Computed values

| Formula | Symmetry | Theory | Result |
|---|---|---|---|
| monoclinic TaNO | C2/m, No. 12 | GGA-PBEsol | unit cell volume 322.2 Å³; number of formula units Z 8 |
| rhombohedral BaLaBiZrO$_6$ | R3, No. 146 | SevenNet-0 (machine-learned potential) | volume of the unit cell (hexagonal axes, Z = 3) 519.6 Å³ |
| CeTl3I7 | Cm | r²SCAN+rVV10 | volume of the conventional unit cell (22 atoms) 895.0 Å³; volume per atom 40.68 Å³ |
| CdI2-type MgI2 | P-3m1 | vdW-DF2 | unit cell volume (Z = 1) 113.3 Å³ |